La2In3Si2 [C2/m]
functional: r2SCAN
interband ε2 (0.5 eV): 57
interband ε2 (0.75 eV): 57
interband ε2 (1 eV): 45
interband ε2 (1.25 eV): 35
interband ε2 (1.5 eV): 32
interband ε2 (2 eV): 21

La4Mg5Ge6 [Cmc2_1]
functional: r2SCAN
interband ε2 (3 eV): 16
interband ε2 (5 eV): 7.9

Ti3Ir4Zn [Pmma]
functional: r2SCAN
interband ε2 (3 eV): 25
interband ε2 (5 eV): 13

Mg8CuAu2 [C2/m]
functional: r2SCAN
interband ε2 (3 eV): 7.3
interband ε2 (5 eV): 1.8

ordered Hf0.5Zr0.5Au3 [C2/m]
functional: r2SCAN
interband ε2 (0.5 eV): 54
interband ε2 (0.75 eV): 51
interband ε2 (1 eV): 30
interband ε2 (1.25 eV): 19
interband ε2 (1.5 eV): 15
interband ε2 (2 eV): 13

CuZn5 [Amm2]
functional: r2SCAN
interband ε2 (0.5 eV): 59
interband ε2 (0.75 eV): 18
interband ε2 (1 eV): 7.1
interband ε2 (1.25 eV): 5.8
interband ε2 (1.5 eV): 14
interband ε2 (2 eV): 44

YPt7Sn2Ge2 [I4/mmm]
functional: r2SCAN
interband ε2 (3 eV): 15
interband ε2 (5 eV): 6.0

Sc2Re3Al [P6_3/mmc]
functional: r2SCAN
interband ε2 (0.5 eV): 58
interband ε2 (0.75 eV): 33
interband ε2 (1 eV): 25
interband ε2 (1.25 eV): 27
interband ε2 (1.5 eV): 24
interband ε2 (2 eV): 30

Sr2AuIn [P2_1/m]
functional: r2SCAN
interband ε2 (0.5 eV): 56
interband ε2 (0.75 eV): 41
interband ε2 (1 eV): 35
interband ε2 (1.25 eV): 21
interband ε2 (1.5 eV): 17
interband ε2 (2 eV): 7.9

La3Ru8P8 [P4/mmm]
functional: r2SCAN
interband ε2 (0.5 eV): 37
interband ε2 (0.75 eV): 21
interband ε2 (1 eV): 17
interband ε2 (1.25 eV): 18
interband ε2 (1.5 eV): 18
interband ε2 (2 eV): 14

Ca3ScPt4 [P4/mmm]
functional: r2SCAN
interband ε2 (3 eV): 5.2
interband ε2 (5 eV): 7.7

Cu3Ag [Cmcm]
functional: r2SCAN
interband ε2 (0.5 eV): 31
interband ε2 (0.75 eV): 7.2
interband ε2 (1 eV): 2.6
interband ε2 (1.25 eV): 1.2
interband ε2 (1.5 eV): 0.70
interband ε2 (2 eV): 5.8

Sr3Cu6Ga5 [Immm]
functional: r2SCAN
interband ε2 (0.5 eV): 115
interband ε2 (0.75 eV): 42
interband ε2 (1 eV): 29
interband ε2 (1.25 eV): 21
interband ε2 (1.5 eV): 17
interband ε2 (2 eV): 13

LaYAg2As4 [P4mm]
functional: r2SCAN
interband ε2 (0.5 eV): 24
interband ε2 (0.75 eV): 12
interband ε2 (1 eV): 11
interband ε2 (1.25 eV): 9.1
interband ε2 (1.5 eV): 8.0
interband ε2 (2 eV): 12

PtZn8 [I4/mmm]
functional: r2SCAN
interband ε2 (0.5 eV): 91
interband ε2 (0.75 eV): 67
interband ε2 (1 eV): 61
interband ε2 (1.25 eV): 45
interband ε2 (1.5 eV): 34
interband ε2 (2 eV): 20

CoPt2O6 [P-31m]
functional: r2SCAN+U
interband ε2 (0.5 eV): 41
interband ε2 (0.75 eV): 14
interband ε2 (1 eV): 4.5
interband ε2 (1.25 eV): 3.8
interband ε2 (1.5 eV): 3.9
interband ε2 (2 eV): 2.5

CaYPd2Ga2 [P-3m1]
functional: r2SCAN
interband ε2 (3 eV): 5.9
interband ε2 (5 eV): 5.9

VFeZn [P3m1]
functional: r2SCAN
interband ε2 (0.5 eV): 46
interband ε2 (0.75 eV): 35
interband ε2 (1 eV): 40
interband ε2 (1.25 eV): 34
interband ε2 (1.5 eV): 26
interband ε2 (2 eV): 28

YRh4Bi [F-43m]
functional: r2SCAN
interband ε2 (0.5 eV): 143
interband ε2 (0.75 eV): 100
interband ε2 (1 eV): 48
interband ε2 (1.25 eV): 51
interband ε2 (1.5 eV): 50
interband ε2 (2 eV): 24

A-site-ordered perovskite CaCu3Fe4O12 [Im-3]
functional: r2SCAN+U
interband ε2 (0.5 eV): 14
interband ε2 (0.75 eV): 8.3
interband ε2 (1 eV): 10
interband ε2 (1.25 eV): 11
interband ε2 (1.5 eV): 8.2
interband ε2 (2 eV): 6.5

CaPt2Si2 [I4/mmm]
functional: r2SCAN
interband ε2 (0.5 eV): 39
interband ε2 (0.75 eV): 46
interband ε2 (1 eV): 40
interband ε2 (1.25 eV): 23
interband ε2 (1.5 eV): 16
interband ε2 (2 eV): 11

ordered Ta0.5Nb0.5W7 [Cmmm]
functional: r2SCAN
interband ε2 (0.5 eV): 29
interband ε2 (0.75 eV): 23
interband ε2 (1 eV): 27
interband ε2 (1.25 eV): 31
interband ε2 (1.5 eV): 30
interband ε2 (2 eV): 24

Mg5Pt6Au [Immm]
functional: r2SCAN
interband ε2 (3 eV): 11
interband ε2 (5 eV): 5.8

Y3ScAg4 [P4/mmm]
functional: r2SCAN
interband ε2 (3 eV): 6.2
interband ε2 (5 eV): 5.5

SrAg2GaGe [Imm2]
functional: r2SCAN
interband ε2 (0.5 eV): 16
interband ε2 (0.75 eV): 20
interband ε2 (1 eV): 17
interband ε2 (1.25 eV): 13
interband ε2 (1.5 eV): 17
interband ε2 (2 eV): 21

La2CuAu3Si4 [P-4m2]
functional: r2SCAN
interband ε2 (0.5 eV): 44
interband ε2 (0.75 eV): 31
interband ε2 (1 eV): 30
interband ε2 (1.25 eV): 19
interband ε2 (1.5 eV): 16
interband ε2 (2 eV): 18

V6InSb [Pm-3]
functional: r2SCAN
interband ε2 (0.5 eV): 66
interband ε2 (0.75 eV): 45
interband ε2 (1 eV): 38
interband ε2 (1.25 eV): 34
interband ε2 (1.5 eV): 28
interband ε2 (2 eV): 27

TiTaPdAu [P4mm]
functional: r2SCAN
interband ε2 (0.5 eV): 11
interband ε2 (0.75 eV): 16
interband ε2 (1 eV): 29
interband ε2 (1.25 eV): 29
interband ε2 (1.5 eV): 27
interband ε2 (2 eV): 29

YScRu2 [Fm-3m]
functional: r2SCAN
interband ε2 (0.5 eV): 100
interband ε2 (0.75 eV): 31
interband ε2 (1 eV): 11
interband ε2 (1.25 eV): 8.0
interband ε2 (1.5 eV): 6.8
interband ε2 (2 eV): 11

TiCrPt6 [P4/mmm]
functional: r2SCAN
interband ε2 (3 eV): 24
interband ε2 (5 eV): 6.1

Sr2Pt3Zn4In [P-4m2]
functional: r2SCAN
interband ε2 (0.5 eV): 91
interband ε2 (0.75 eV): 60
interband ε2 (1 eV): 36
interband ε2 (1.25 eV): 24
interband ε2 (1.5 eV): 17
interband ε2 (2 eV): 17

SrMg2Ag [Cmcm]
functional: r2SCAN
interband ε2 (3 eV): 3.8
interband ε2 (5 eV): 1.5